Computed values

r2SCAN meta-GGA run on intermetallic La3FeSn (Pm-3m) (remark: metallic, and in good metals electrons carry most of the heat) finished: bulk over shear modulus = 1.67, longitudinal sound speed = 3.85 km/s, transverse sound speed = 2.22 km/s, mean sound speed = 2.47 km/s, Debye temperature = 240 K, minimum lattice thermal conductivity = 0.49 W/(m K)
r2SCAN meta-GGA run on Gd2Mn3Sb4S12 (P-1) finished: bulk over shear modulus = 1.69, longitudinal sound speed = 4.03 km/s, transverse sound speed = 2.32 km/s, mean sound speed = 2.58 km/s, Debye temperature = 274 K, minimum lattice thermal conductivity = 0.62 W/(m K)
r2SCAN+rVV10 run on rubidium gold sulfide RbAuS (Cmcm) finished: bulk over shear modulus = 2.16, longitudinal sound speed = 2.36 km/s, transverse sound speed = 1.26 km/s, mean sound speed = 1.41 km/s, Debye temperature = 137 K, minimum lattice thermal conductivity = 0.29 W/(m K)
r2SCAN+rVV10 run on platinum titanium sulfide PtTi3S8 (R-3m) finished: bulk over shear modulus = 1.79, longitudinal sound speed = 3.98 km/s, transverse sound speed = 2.25 km/s, mean sound speed = 2.50 km/s, Debye temperature = 275 K, minimum lattice thermal conductivity = 0.64 W/(m K)
r2SCAN+rVV10 run on BaAu2Te2S6 (P-1) finished: bulk over shear modulus = 1.98, longitudinal sound speed = 1.91 km/s, transverse sound speed = 1.05 km/s, mean sound speed = 1.17 km/s, Debye temperature = 111 K, minimum lattice thermal conductivity = 0.23 W/(m K)
r2SCAN meta-GGA run on strontium platinum nitride SrPtN (P4_2/mmc) (remark: metallic, and in good metals electrons carry most of the heat) finished: bulk over shear modulus = 2.22, longitudinal sound speed = 4.46 km/s, transverse sound speed = 2.37 km/s, mean sound speed = 2.64 km/s, Debye temperature = 296 K, minimum lattice thermal conductivity = 0.72 W/(m K)
r2SCAN+rVV10 run on KNH2 (P2_1/m) finished: bulk over shear modulus = 1.78, longitudinal sound speed = 4.51 km/s, transverse sound speed = 2.56 km/s, mean sound speed = 2.84 km/s, Debye temperature = 363 K, minimum lattice thermal conductivity = 0.98 W/(m K)
r2SCAN meta-GGA run on intermetallic YAu7Al5 (Imm2) (remark: metallic, and in good metals electrons carry most of the heat) finished: bulk over shear modulus = 2.80, longitudinal sound speed = 3.75 km/s, transverse sound speed = 1.84 km/s, mean sound speed = 2.07 km/s, Debye temperature = 237 K, minimum lattice thermal conductivity = 0.61 W/(m K)
r2SCAN meta-GGA run on erbium silver selenide ErAgSe2 (P2_12_12_1) finished: bulk over shear modulus = 2.35, longitudinal sound speed = 3.55 km/s, transverse sound speed = 1.85 km/s, mean sound speed = 2.07 km/s, Debye temperature = 212 K, minimum lattice thermal conductivity = 0.48 W/(m K)
r2SCAN meta-GGA run on intermetallic Ca2PtIn3 (P6_3/mmc) (remark: metallic, and in good metals electrons carry most of the heat) finished: bulk over shear modulus = 1.71, longitudinal sound speed = 4.05 km/s, transverse sound speed = 2.32 km/s, mean sound speed = 2.58 km/s, Debye temperature = 268 K, minimum lattice thermal conductivity = 0.59 W/(m K)
r2SCAN meta-GGA run on intermetallic AuIn8Sn2 (C2/m) (remark: metallic, and in good metals electrons carry most of the heat) finished: bulk over shear modulus = 4.69, longitudinal sound speed = 2.69 km/s, transverse sound speed = 1.09 km/s, mean sound speed = 1.24 km/s, Debye temperature = 124 K, minimum lattice thermal conductivity = 0.31 W/(m K)
r2SCAN+rVV10 run on SrCoGe (P4/nmm) (remark: metallic, and in good metals electrons carry most of the heat) finished: bulk over shear modulus = 1.20, longitudinal sound speed = 3.49 km/s, transverse sound speed = 2.19 km/s, mean sound speed = 2.42 km/s, Debye temperature = 250 K, minimum lattice thermal conductivity = 0.53 W/(m K)
r2SCAN+rVV10 run on CaGeTe2 (Pm) finished: bulk over shear modulus = 1.82, longitudinal sound speed = 3.50 km/s, transverse sound speed = 1.97 km/s, mean sound speed = 2.19 km/s, Debye temperature = 209 K, minimum lattice thermal conductivity = 0.42 W/(m K)
r2SCAN+rVV10 run on C7H7CaNO6 (C2/c) finished: bulk over shear modulus = 2.22, longitudinal sound speed = 4.73 km/s, transverse sound speed = 2.51 km/s, mean sound speed = 2.80 km/s, Debye temperature = 386 K, minimum lattice thermal conductivity = 1.2 W/(m K)
r2SCAN meta-GGA run on intermetallic LaSc2Ga6 (P6/mmm) (remark: metallic, and in good metals electrons carry most of the heat) finished: bulk over shear modulus = 1.54, longitudinal sound speed = 5.03 km/s, transverse sound speed = 2.97 km/s, mean sound speed = 3.29 km/s, Debye temperature = 358 K, minimum lattice thermal conductivity = 0.81 W/(m K)
r2SCAN+rVV10 run on La6Ge2AsS3 (C2/m) (remark: metallic, and in good metals electrons carry most of the heat) finished: bulk over shear modulus = 1.68, longitudinal sound speed = 4.74 km/s, transverse sound speed = 2.73 km/s, mean sound speed = 3.03 km/s, Debye temperature = 297 K, minimum lattice thermal conductivity = 0.62 W/(m K)